1. monoclinic Ti₂NiP₂ (No. 11): r2SCAN unit cell volume (Z = 4) 275.2 Å³, volume per atom 13.76 Å³
2. tetragonal ZrHg₂Sb (No. 119): HSE06 unit cell volume 177.8 Å³, number of atoms in the cell 8
3. tetragonal AgAlTiO₄ (No. 82): MACE-MPA-0 (machine-learned potential) unit cell volume 676.5 Å³, number of formula units Z 6
4. rhombohedral InGeTe₃ (No. 148): vdW-DF-cx unit cell volume (hexagonal axes) 928.2 Å³, number of formula units Z 6
5. Ti2RuMo (P4/mmm): LDA unit cell volume 57.22 Å³, number of atoms in the cell 4, volume per atom 14.30 Å³
6. trigonal V₆CN₂ (No. 162): HISS+SOC unit cell volume 91.06 Å³, number of formula units Z 1
7. Ga4BP5 (I-4m2): PBEsol unit cell volume (Z = 2) 364.1 Å³
8. orthorhombic Sr₄Co₂In₂O₉ (No. 69): PBE+U unit cell volume (68 atoms) 1089 Å³, volume per atom 16.02 Å³